* BaCu2O2 (space group I4_1/amd): hybrid DFT (HSE06) least vertical distance from the electrons' band to the next, near its edge, in HSE06, up to 5 eV 0.83 eV